Simulation summary

When ScAu<sub>4</sub> (I4/m, No. 87) is calculated with r2SCAN meta-GGA, the conventional cell volume is 177.1 Å³, the number of formula units Z is 2 and the volume per atom is 17.71 Å³.
We ran r²SCAN+rVV10 on Ag<sub>3</sub>Pb<sub>2</sub>Cl<sub>7</sub> (Cm, No. 8) and found that its conventional cell volume is 574.3 Å³ and its number of formula units Z is 2.
When Ta<sub>4</sub>Co<sub>5</sub> (I4/mmm, No. 139) is calculated with r2SCAN meta-GGA, the conventional cell volume (18 atoms) is 248.4 Å³ and the volume per atom is 13.80 Å³.
When PtNi<sub>2</sub> (P-3m1, No. 164) is calculated with DFT (PBEsol), the conventional cell volume is 36.85 Å³ and the number of atoms in the cell is 3.
We ran MACE-MPA-0 (machine-learned potential) on alpha-quartz germanium(IV) oxide and found that its conventional cell volume (9 atoms) is 129.3 Å³.
We ran r²SCAN+rVV10 on CsNbN2 (Fd-3m) and found that its conventional cell volume is 697.9 Å³ and its number of atoms in the cell is 32.
When 2H-stannic sulfide is calculated with PBE+D3(BJ), the conventional cell volume is 67.67 Å³ and the number of formula units Z is 1.
When LiBeAs (P4/nmm, No. 129) is calculated with r²SCAN+rVV10, the conventional cell volume (6 atoms) is 85.80 Å³.
We ran AM05 on RuPtAgTi (F-43m, No. 216) and found that its conventional cell volume is 239.7 Å³ and its number of formula units Z is 4.
When Ca<sub>2</sub>Au<sub>2</sub>Sb (Immm, No. 71) is calculated with r²SCAN+rVV10, the conventional cell volume is 243.0 Å³, the number of formula units Z is 2 and the volume per atom is 24.30 Å³.
We ran r²SCAN+U on BaFeF<sub>4</sub> (Cmc2<sub>1</sub>, No. 36) and found that its conventional cell volume is 366.0 Å³, its number of atoms in the cell is 24 and its volume per atom is 15.25 Å³.
When Sc<sub>2</sub>MgIr<sub>5</sub>B<sub>2</sub> (P4/mbm, No. 127) is calculated with r2SCAN meta-GGA, the conventional cell volume is 270.8 Å³ and the number of atoms in the cell is 20.
When SrNd<sub>2</sub>Ga<sub>2</sub>O<sub>7</sub> (Cmcm, No. 63) is calculated with r2SCAN meta-GGA, the conventional cell volume is 599.5 Å³ and the number of atoms in the cell is 48.
When Rb3FeO4 (Fmm2) is calculated with r²SCAN+U, the conventional cell volume is 627.8 Å³ and the number of atoms in the cell is 32.
We ran OFR2 on Au<sub>4</sub>SnSb (P4mm, No. 99) and found that its conventional cell volume is 122.1 Å³, its number of atoms in the cell is 6 and its volume per atom is 20.35 Å³.
When L12 TaCo<sub>3</sub> (Pm-3m, No. 221) is calculated with rMS-RPBEl, the conventional cell volume (4 atoms) is 46.71 Å³.
When Cd<sub>6</sub>SSe<sub>2</sub>Te<sub>3</sub> (P3m1, No. 156) is calculated with DFT (PBEsol), the conventional cell volume is 362.9 Å³ and the number of formula units Z is 1.
When Ca<sub>5</sub>Ni<sub>2</sub>B<sub>3</sub>N<sub>5</sub> (P4mm, No. 99) is calculated with DFT (PBE), the conventional cell volume is 199.7 Å³ and the number of formula units Z is 1.
When hemusite (Cu<sub>6</sub>SnMoS<sub>8</sub>) is calculated with PET-OMat-S+D3(BJ) (machine-learned potential), the conventional cell volume (Z = 4) is 1215 Å³.
We ran N12 on 4H-carborundum (P6<sub>3</sub>mc, No. 186) and found that its conventional cell volume (8 atoms) is 79.98 Å³ and its volume per atom is 9.997 Å³.
When Cs<sub>2</sub>Ca<sub>2</sub>AsP (P4mm, No. 99) is calculated with PET-OMAD-S (machine-learned potential), the conventional cell volume is 207.7 Å³, the number of formula units Z is 1 and the volume per atom is 34.61 Å³.
We ran PET-OMat-S (machine-learned potential) on KTaO3 (Pm-3m) and found that its conventional cell volume is 65.28 Å³ and its number of atoms in the cell is 5.
We ran DFT (PBEsol) on TaAgAl<sub>2</sub> (P4/mmm, No. 123) and found that its conventional cell volume is 64.57 Å³, its number of formula units Z is 1 and its volume per atom is 16.14 Å³.
When CdHg<sub>6</sub>Se<sub>3</sub>Te<sub>4</sub> (R3m, No. 160) is calculated with Stillinger-Weber (force field), the conventional cell volume (hexagonal axes, Z = 3) is 1314 Å³ and the volume per atom is 31.28 Å³.
We ran DFT (PBEsol) on Ge<sub>2</sub>SeTe (R-3m, No. 166) and found that its conventional cell volume (hexagonal axes) is 281.4 Å³ and its number of formula units Z is 3.
We ran DFT (PBEsol) on Y<sub>3</sub>PdAg<sub>2</sub> (P4/mmm, No. 123) and found that its conventional cell volume is 133.2 Å³ and its number of formula units Z is 1.
We ran r2SCAN meta-GGA on half-Heusler ZrNiGe and found that its conventional cell volume is 200.9 Å³ and its number of atoms in the cell is 12.
When NaMgAlF<sub>6</sub> (C2/m, No. 12) is calculated with r2SCAN meta-GGA, the conventional cell volume is 418.3 Å³ and the number of formula units Z is 4.
We ran PET-OMAD-S (machine-learned potential) on Zr<sub>2</sub>Ta<sub>3</sub>Cr (R-3m, No. 166) and found that its conventional cell volume (hexagonal axes, 18 atoms) is 330.7 Å³ and its volume per atom is 18.37 Å³.
We ran DFT-LDA on AlInSiS (Cc) and found that its conventional cell volume (16 atoms) is 373.8 Å³.
We ran r²SCAN+rVV10 on C<sub>10</sub>H<sub>13</sub>CuN<sub>3</sub>O<sub>6</sub> (P-1, No. 2) and found that its conventional cell volume is 580.1 Å³, its number of atoms in the cell is 66 and its volume per atom is 8.790 Å³.
We ran r2SCAN meta-GGA on FeRu3Al2 (P4/mmm) and found that its conventional cell volume (Z = 1) is 78.72 Å³.